Computed values

Compound & Symmetry & Functional & Result \\
\hline
triclinic BaYMgNbO₆ & P1 & r²SCAN & powder d_eff 2.92 pm/V; maximum SHG coefficient d for parallel pump and harmonic polarizations 5.09 pm/V; Miller coefficient 0.080 pm/V \\
monoclinic Sr₃La₄O₉ & Cc & r²SCAN & powder d_eff 0.88 pm/V; maximum SHG coefficient d for parallel pump and harmonic polarizations 1.97 pm/V; Miller coefficient 0.027 pm/V \\
rhombohedral Mg₂HfSnO₆ & R3 & r²SCAN & powder d_eff 1.89 pm/V; maximum SHG coefficient d for parallel pump and harmonic polarizations 3.67 pm/V; Miller coefficient 0.091 pm/V \\
rhombohedral Zn₅Se₄S & R3m & r²SCAN & powder d_eff 16.5 pm/V; maximum SHG coefficient d for parallel pump and harmonic polarizations 23.4 pm/V; Miller coefficient 0.117 pm/V \\
rhombohedral Zn₃InAlSe₆ & R3 & r²SCAN & powder d_eff 12.8 pm/V; maximum SHG coefficient d for parallel pump and harmonic polarizations 25.3 pm/V; Miller coefficient 0.089 pm/V \\
tetragonal lithium pyrosilicate & P-42₁m & r²SCAN & powder d_eff 0.08 pm/V; maximum SHG coefficient d for parallel pump and harmonic polarizations 0.11 pm/V; Miller coefficient 0.021 pm/V \\
Ta3AsP6O24 & R3 & r²SCAN & powder d_eff 0.98 pm/V; maximum SHG coefficient d for parallel pump and harmonic polarizations 1.62 pm/V; Miller coefficient 0.087 pm/V \\
trigonal CdZnSeS & P3m1 & r²SCAN & powder d_eff 15.5 pm/V; maximum SHG coefficient d for parallel pump and harmonic polarizations 35.3 pm/V; Miller coefficient 0.123 pm/V \\
InSe3 & P1 & r²SCAN & powder d_eff 50.8 pm/V; maximum SHG coefficient d for parallel pump and harmonic polarizations 95.2 pm/V; Miller coefficient 0.142 pm/V \\
ZrSeS & P3m1 & r²SCAN & powder d_eff 49.6 pm/V; maximum SHG coefficient d for parallel pump and harmonic polarizations 73.0 pm/V; Miller coefficient 0.080 pm/V \\
LiNbO3-type zinc metatitanate & R3c & r²SCAN & powder d_eff 11.0 pm/V; maximum SHG coefficient d for parallel pump and harmonic polarizations 25.6 pm/V; Miller coefficient 0.118 pm/V \\
monoclinic RbAu(IO₃)₄ & C2 & r²SCAN & powder d_eff 8.09 pm/V; maximum SHG coefficient d for parallel pump and harmonic polarizations 11.9 pm/V; Miller coefficient 0.320 pm/V \\
orthorhombic Mg₃MoN₄ & Pmn2₁ & r²SCAN & powder d_eff 4.38 pm/V; maximum SHG coefficient d for parallel pump and harmonic polarizations 5.13 pm/V; Miller coefficient 0.075 pm/V \\
monoclinic BaGaAlO₄ & C2 & r²SCAN & powder d_eff 0.81 pm/V; maximum SHG coefficient d for parallel pump and harmonic polarizations 1.31 pm/V; Miller coefficient 0.097 pm/V \\
NaCu3Te2 & R-3m & r²SCAN & powder d_eff 0.00 pm/V; maximum SHG coefficient d for parallel pump and harmonic polarizations 0.00 pm/V \\
tetragonal Cd₃BeS₄ & I-42m & r²SCAN & powder d_eff 9.90 pm/V; maximum SHG coefficient d for parallel pump and harmonic polarizations 13.5 pm/V; Miller coefficient 0.114 pm/V \\
orthorhombic Ca₂AgBiS₄ & Fmm2 & r²SCAN & powder d_eff 79.6 pm/V; maximum SHG coefficient d for parallel pump and harmonic polarizations 138 pm/V; Miller coefficient 0.148 pm/V \\
triclinic BiCuMo₂O₈ & P1 & r²SCAN & powder d_eff 33.3 pm/V; maximum SHG coefficient d for parallel pump and harmonic polarizations 69.2 pm/V; Miller coefficient 0.128 pm/V \\
monoclinic InSnF₃ & Cm & r²SCAN & powder d_eff 9.80 pm/V; maximum SHG coefficient d for parallel pump and harmonic polarizations 16.6 pm/V; Miller coefficient 0.270 pm/V \\
tetragonal SrCaMo₂O₈ & I-4m2 & r²SCAN & powder d_eff 0.21 pm/V; maximum SHG coefficient d for parallel pump and harmonic polarizations 0.28 pm/V; Miller coefficient 0.022 pm/V \\
monoclinic BiGaTe & Cm & r²SCAN & powder d_eff 39.9 pm/V; maximum SHG coefficient d for parallel pump and harmonic polarizations 63.6 pm/V; Miller coefficient 0.059 pm/V \\
KHg2(SO3)Cl3 & Cmc21 & r²SCAN & powder d_eff 1.72 pm/V; maximum SHG coefficient d for parallel pump and harmonic polarizations 3.51 pm/V; Miller coefficient 0.145 pm/V \\
bertrandite Be₄Si₂O₇(OH)₂ & - & r²SCAN & powder d_eff 0.31 pm/V; maximum SHG coefficient d for parallel pump and harmonic polarizations 0.50 pm/V; Miller coefficient 0.080 pm/V \\
orthorhombic La₃SbS₆ & Cmc2₁ & r²SCAN & powder d_eff 31.8 pm/V; maximum SHG coefficient d for parallel pump and harmonic polarizations 57.2 pm/V; Miller coefficient 0.148 pm/V \\
triclinic BaAu₂GeSeS₃ & P1 & r²SCAN & powder d_eff 15.8 pm/V; maximum SHG coefficient d for parallel pump and harmonic polarizations 24.8 pm/V; Miller coefficient 0.094 pm/V \\
tetragonal MgGa₂SiAs₄ & I-42m & r²SCAN & powder d_eff 81.1 pm/V; maximum SHG coefficient d for parallel pump and harmonic polarizations 111 pm/V; Miller coefficient 0.100 pm/V \\
GeTaF7 & P21 & r²SCAN & powder d_eff 0.92 pm/V; maximum SHG coefficient d for parallel pump and harmonic polarizations 2.12 pm/V; Miller coefficient 0.163 pm/V \\
MgScO(BO3) & Pmc21 & r²SCAN & powder d_eff 1.22 pm/V; maximum SHG coefficient d for parallel pump and harmonic polarizations 1.89 pm/V; Miller coefficient 0.101 pm/V \\
monoclinic Sn₄SeS₃ & Pm & r²SCAN & powder d_eff 11.5 pm/V; maximum SHG coefficient d for parallel pump and harmonic polarizations 17.5 pm/V; Miller coefficient 0.006 pm/V \\
rhombohedral Mg₂InNbO₆ & R3 & r²SCAN & powder d_eff 3.44 pm/V; maximum SHG coefficient d for parallel pump and harmonic polarizations 6.14 pm/V; Miller coefficient 0.107 pm/V \\
cubic MgTiRhAl & F-43m & r²SCAN & powder d_eff 45.7 pm/V; maximum SHG coefficient d for parallel pump and harmonic polarizations 62.4 pm/V; refractive index (RI) 4.641; Miller coefficient 0.005 pm/V \\
Ba2HfTiO6 & P4mm & r²SCAN & powder d_eff 4.67 pm/V; maximum SHG coefficient d for parallel pump and harmonic polarizations 5.55 pm/V; Miller coefficient 0.087 pm/V \\